First-principles data

[MACE-MPA-0+D3(BJ) (machine-learned potential)] CuAuAl2S4 in I-4: volume = 19.4 Å³/atom